{"compound": "Yb3P6O6N8", "space_group": "P-3, trigonal", "method": "DFT-r2SCAN", "vibrational entropy (50 K) [J/(mol K)]": 58, "vibrational entropy (100 K) [J/(mol K)]": 133, "vibrational entropy (200 K) [J/(mol K)]": 276, "vibrational entropy (298 K) [J/(mol K)]": 400, "vibrational entropy (600 K) [J/(mol K)]": 697, "vibrational entropy (1000 K) [J/(mol K)]": 959}
{"compound": "La5GaSe8", "space_group": "I-4, tetragonal", "method": "r2SCAN+rVV10", "isochoric heat capacity (50 K) [J/(mol K)]": 160, "isochoric heat capacity (100 K) [J/(mol K)]": 276, "isochoric heat capacity (200 K) [J/(mol K)]": 328, "isochoric heat capacity (298 K) [J/(mol K)]": 339, "isochoric heat capacity (600 K) [J/(mol K)]": 347, "isochoric heat capacity (1000 K) [J/(mol K)]": 349}
{"compound": "V3Rh4Zn", "space_group": "Pmma, orthorhombic", "method": "DFT-r2SCAN", "energy above hull [meV/atom]": 57, "cohesive energy [eV/atom]": 5.08, "states at Fermi level [per eV per atom]": 0.52, "unenhanced Sommerfeld coefficient [mJ/(mol K²)]": 9.84, "density [g/cm³]": 9.69}
{"compound": "SnSb (tin antimonide)", "space_group": "I4mm, tetragonal", "method": "r2SCAN+rVV10", "energy above hull [meV/atom]": 0.0, "cohesive energy [eV/atom]": 3.14, "states at Fermi level [per eV per atom]": 0.31, "unenhanced Sommerfeld coefficient [mJ/(mol K²)]": 1.46, "density [g/cm³]": 6.70, "formation energy with spin-orbit coupling [eV/atom]": -0.010, "measured": "SnSb (B1, Fm-3m): density 6.94 g/cm³"}
{"compound": "TiTaAu4", "space_group": "P4/mmm, tetragonal", "method": "DFT-r2SCAN", "energy above hull [meV/atom]": 69, "cohesive energy [eV/atom]": 4.62, "states at Fermi level [per eV per atom]": 0.62, "unenhanced Sommerfeld coefficient [mJ/(mol K²)]": 8.76, "density [g/cm³]": 16.28, "formation energy with spin-orbit coupling [eV/atom]": -0.254}
{"compound": "LaAgMgSe3", "space_group": "Pnma, orthorhombic", "method": "PET-MAD, harmonic, at constant volume, on a structure that the potential relaxed and DFT didn't", "harmonic heat capacity at 298 K by a learned potential [J/(mol K)]": 144.6}
{"compound": "La3PdSn3", "space_group": "C2/m, monoclinic", "method": "DFT-r2SCAN", "energy above hull [meV/atom]": 14, "cohesive energy [eV/atom]": 4.60, "states at Fermi level [per eV per atom]": 0.61, "unenhanced Sommerfeld coefficient [mJ/(mol K²)]": 10.01, "density [g/cm³]": 7.18, "formation energy with spin-orbit coupling [eV/atom]": -0.936}
{"compound": "NiAgCu2(100)", "space_group": "I4/mmm, tetragonal", "system": "3.7 Å thick layer", "method": "PBEsol+DMFT", "electronic heat capacity coefficient γ [mJ/(mol K²)]": 9.808}